Calculated properties

At the non-SCC DFTB (tight binding) level, silicon(IV) oxide (Cc, No. 9) shows a unit cell volume (Z = 8) of 343.4 Å³.

At the GGA-PBE level, boron monophosphide (P-6m2, No. 187) shows a volume of the unit cell (Z = 1) of 20.80 Å³ and a volume per atom of 10.40 Å³.

At the GGA-PBEsol level, CO2 (Fd-3m) shows a volume of the conventional unit cell (Z = 8) of 251.9 Å³.

According to r²SCAN, Cs3 Rb1 Te2 (P-4m2, No. 115) has a cell volume of 348.9 Å³, a number of atoms in the cell of 6 and a volume per atom of 58.16 Å³.

At the HSE06 level, Al5 N6 Sc1 (P31m, No. 157) shows a cell volume V of 131.3 Å³ and a number of atoms in the cell of 12.

According to r²SCAN, Ga1 Rh1 Sc1 (Pnma, No. 62) has a cell volume of 203.2 Å³ and a number of atoms in the cell of 12.

According to r²SCAN, trimanganese silicide (Fm-3m, No. 225) (remark: doubtful) has a unit cell volume (Z = 4) of 172.6 Å³.

At the AM05 level, Bi1 Hg1 Li2 (F-43m, No. 216) shows a cell volume (16 atoms) of 351.3 Å³.

At the r²SCAN level, rubidium ferrate(VI) (Pnma, No. 62) shows a volume of the unit cell (28 atoms) of 510.2 Å³ and a volume per atom of 18.22 Å³.

According to PET-OMat-S (machine-learned potential), Al4 Co1 (Ccce, No. 68) has a unit cell volume (20 atoms) of 328.9 Å³ and a volume per atom of 16.44 Å³.

According to SevenNet-0+D3(BJ) (machine-learned potential), scandium oxide fluoride (Pmmn, No. 59) has a volume of the unit cell (6 atoms) of 71.77 Å³ and a volume per atom of 11.96 Å³.

At the r²SCAN level, Co3 Mn2 Pt7 (P-3m1, No. 164) shows a unit cell volume (Z = 1) of 171.7 Å³ and a volume per atom of 14.31 Å³.

At the MACE-MPA-0 (machine-learned potential) level, Al6 Cu3 Li1 Ni2 Zr6 (P-6, No. 174) shows a unit-cell volume (Z = 1) of 296.8 Å³.

At the GGA-PBEsol level, N1 Pt1 Ti2 (R-3m, No. 166) shows a cell volume V (hexagonal axes, Z = 3) of 148.9 Å³.

According to r²SCAN, Al2 O5 Sn1 (Cmcm, No. 63) has a unit cell volume (32 atoms) of 350.1 Å³ and a volume per atom of 10.94 Å³.

At the r²SCAN level, Li7AlTa2O10 (P-1) shows a volume of the unit cell of 177.6 Å³ and a number of formula units Z of 1.

According to GGA-PBEsol, L10 iron palladium (P4/mmm, No. 123) has a volume of the unit cell of 26.36 Å³, a number of atoms in the cell of 2 and a volume per atom of 13.18 Å³.

According to r²SCAN, Zr2MnGe2 (C2/m) has a cell volume V of 356.0 Å³, a number of atoms in the cell of 20 and a volume per atom of 17.80 Å³.

According to MACE-MPA-0 (machine-learned potential), Zr2CoNiBi2 (P-4m2) has a unit cell volume (Z = 1) of 121.5 Å³ and a volume per atom of 20.25 Å³.

At the r²SCAN level, trirutile-type LiNbMoO6 shows a unit cell volume of 202.0 Å³ and a number of formula units Z of 2.

According to GGA-PBE, Pb1 Si2 (C2/m, No. 12) has a volume of the unit cell of 317.9 Å³ and a number of atoms in the cell of 12.

According to r²SCAN, Hf3Fe4Ge4 (Immm) has a cell volume (Z = 2) of 339.0 Å³.

At the r²SCAN level, La5 O11 Re2 (P1, No. 1) shows a cell volume V (18 atoms) of 289.4 Å³.

According to r²SCAN, K2 La1 O10 Sb3 (I4_1/amd, No. 141) has a volume of the unit cell (Z = 8) of 1763 Å³.